First-principles data

When MgHfSb in P4/nmm is calculated with DFT-HSE06, the volume per atom is 23 Å3/atom.

When Pb4H6Cl10Si4 in P-1 (at 3 GPa) is calculated with rVV10, the volume per atom is 21 Å3/atom.

When InLiSeS in I212121 is calculated with DFT-HSE06, the volume per atom is 24 Å3/atom.

We ran DFT-r2SCAN on ordered Ga0.5Al0.5Sb in C2/m and found that its volume per atom is 30 Å3/atom.